Calculated properties

According to r²SCAN, Hf2Pt2Co2ZnGa (P-4m2) (remark: another spin order may be lower) has a magnetic moment of 3.00 μB per formula unit.

According to r²SCAN, tetragonal SnPt₂Mg₂Si (I4̄2d, tetragonal) has a magnetic moment of 0.00 μB/formula unit.

At the HSE06+D3 level, trigonal Pt₂Se₃S (P3̄m1, trigonal) shows a net moment per formula unit of 0.00 μB.

At the r²SCAN level, tetragonal PtCo₁₄ (P4₂/mnm, tetragonal) shows a magnetic moment of 26.60 μB per formula unit.

At the r²SCAN level, cubic GaCoLaCa (F4̄3m, cubic) (remark: not the ground state) shows a total magnetization per formula unit of 1.29 μB.

According to r²SCAN, rhombohedral Ni₂Sc₂GeTe (R3̄m, rhombohedral) (remark: the magnetic order is undecided) has a total spin moment per formula unit of 0.15 μB.

According to r²SCAN, orthorhombic Sc₃B₂N₃ (Cmmm, orthorhombic) has a total magnetic moment per formula unit of 0.00 μB.

At the r2SCANh level, K2SrTi10O22 (Cm) shows a total spin moment per formula unit of 0.00 μB.

At the r²SCAN level, gamma′-Fe4N (Pm-3m) shows a net magnetic moment of 10.9 μB per formula unit.

At the r²SCAN level, trigonal AgPt₂Li₃ (P3̄m1, trigonal) shows a magnetic moment of 0.00 μB/formula unit.

At the r²SCAN level, ThFeCo3Ir (P-6m2) shows a total magnetic moment per formula unit of 8.02 μB.

At the GGA-PBE level, Cs3AgTe (Cmc21) shows a total spin moment of 0.00 μB per formula unit.